DFT results

1. triclinic C<sub>16</sub>H<sub>8</sub>Br<sub>6</sub>IS<sub>12</sub> in P-1, no. 2: r²SCAN+rVV10 C 2p PDOS at E<sub>F</sub> (states/eV/C atom) 0.10, H 1s PDOS at E<sub>F</sub> (states/eV/H atom) 0.001, S 3p PDOS at E<sub>F</sub> (states/eV/S atom) 0.25, I 5p PDOS at E<sub>F</sub> (states/eV/I atom) 0.004, Br 4p PDOS at E<sub>F</sub> (states/eV/Br atom) 0.020
2. orthorhombic K<sub>2</sub>TeCl<sub>5</sub> in Cmcm, no. 63: r²SCAN+rVV10 Te 5s PDOS at E<sub>F</sub> (states/eV/Te atom) 0.005, Te 5p PDOS at E<sub>F</sub> (states/eV/Te atom) 0.35, Cl 3p PDOS at E<sub>F</sub> (states/eV/Cl atom) 0.045
3. orthorhombic TiCuSr<sub>2</sub>S<sub>5</sub> in Cmc2<sub>1</sub>, no. 36: DFT-r2SCAN Sr 4d PDOS at E<sub>F</sub> (states/eV/Sr atom) 0.046, Cu 3d PDOS at E<sub>F</sub> (states/eV/Cu atom) 0.86, Ti 3d PDOS at E<sub>F</sub> (states/eV/Ti atom) 0.23, S 3p PDOS at E<sub>F</sub> (states/eV/S atom) 0.47
4. NiPd5Al2 in Pbam: DFT-r2SCAN Ni 3d PDOS at E<sub>F</sub> (states/eV/Ni atom) 1.45, Pd 4d PDOS at E<sub>F</sub> (states/eV/Pd atom) 0.27, Al 3p PDOS at E<sub>F</sub> (states/eV/Al atom) 0.18
5. YVSi in P4/nmm: DFT-r2SCAN Y 4d PDOS at E<sub>F</sub> (states/eV/Y atom) 0.38, V 3d PDOS at E<sub>F</sub> (states/eV/V atom) 0.74, Si 3p PDOS at E<sub>F</sub> (states/eV/Si atom) 0.058
6. Au6ZnSb in P4/mmm: DFT-r2SCAN Au 5d PDOS at E<sub>F</sub> (states/eV/Au atom) 0.10, Zn 3d PDOS at E<sub>F</sub> (states/eV/Zn atom) 0.006, Sb 5s PDOS at E<sub>F</sub> (states/eV/Sb atom) 0.049, Sb 5p PDOS at E<sub>F</sub> (states/eV/Sb atom) 0.66
7. cubic InPt<sub>4</sub>Ca in F-43m, no. 216: DFT-r2SCAN Ca 3d PDOS at E<sub>F</sub> (states/eV/Ca atom) 0.082, Pt 5d PDOS at E<sub>F</sub> (states/eV/Pt atom) 0.33, In 5s PDOS at E<sub>F</sub> (states/eV/In atom) 0.12, In 5p PDOS at E<sub>F</sub> (states/eV/In atom) 0.15
8. triclinic PbCl<sub>3</sub>F<sub>4</sub> in P-1, no. 2: r²SCAN+rVV10 Pb 6s PDOS at E<sub>F</sub> (states/eV/Pb atom) 0.10, Pb 6p PDOS at E<sub>F</sub> (states/eV/Pb atom) 0.004, Cl 3p PDOS at E<sub>F</sub> (states/eV/Cl atom) 0.43, F 2p PDOS at E<sub>F</sub> (states/eV/F atom) 0.027